Calculated properties

Compound & Space group & Theory & Refractive index at long wavelengths & Electronic permittivity & Refractive index at 589 nm & Birefringence at long wavelengths & Birefringence at 589 nm & Onset of direct absorption at 1 per μm [eV] \\
\hline
PtTiO$_4$ (platinum titanium oxide) & No. 109 & r2SCAN shifted to the HSE06 gap & 2.64 & 6.97 & 2.82 & 0.185 & 0.212 & 2.85 \\